Simulation summary

| Compound | Symmetry | System | Method | Result |
|---|---|---|---|---|
| CaFe$_2$SiP (100) surface | I4mm | t$_{film}$ = 3.9 Å | PBEsol+DMFT | Sommerfeld parameter γ 60.50 mJ/(mol K²) |
| Nb3Cl8 | P-3m1 | - | r²SCAN+rVV10 | lattice vibrational entropy at 50 K 24 J/(mol K); lattice vibrational entropy at 100 K 85 J/(mol K); lattice vibrational entropy at 200 K 210 J/(mol K); lattice vibrational entropy at 298 K 305 J/(mol K); lattice vibrational entropy at 600 K 485 J/(mol K); lattice vibrational entropy at 1000 K 624 J/(mol K) |